DFT results

compound  symmetry  functional  remark  result
Mg4Se3S  Pmn21  r2SCAN+rVV10 and r2SCAN  signs depend on the cell's orientation  piezoelectric strain coefficient (d15) 10.4 pC/N; piezoelectric strain coefficient (d24) 10.5 pC/N; piezoelectric strain coefficient (d31) 5.4 pC/N; piezoelectric strain coefficient (d32) 5.5 pC/N; piezoelectric strain coefficient (d33) -11.9 pC/N
V2MoSiO6  P1  r2SCAN+U and HSE06  signs depend on the cell's orientation  piezoelectric strain coefficient (d11) -2.1 pC/N; piezoelectric strain coefficient (d12) 2.2 pC/N; piezoelectric strain coefficient (d13) 0.2 pC/N; piezoelectric strain coefficient (d14) -1.9 pC/N; piezoelectric strain coefficient (d15) 6.4 pC/N; piezoelectric strain coefficient (d16) -6.1 pC/N
Bi2Te2S  R3m  r2SCAN+rVV10 and r2SCAN  signs depend on the cell's orientation  piezoelectric strain coefficient (d15) -50.8 pC/N; piezoelectric strain coefficient (d22) 19.6 pC/N; piezoelectric strain coefficient (d31) 1.1 pC/N; piezoelectric strain coefficient (d33) -21.9 pC/N
AgTaP2O6(P2O7)  P212121  r2SCAN meta-GGA  signs depend on the cell's orientation  piezoelectric strain coefficient (d14) -7.4 pC/N; piezoelectric strain coefficient (d25) -1.1 pC/N; piezoelectric strain coefficient (d36) -3.4 pC/N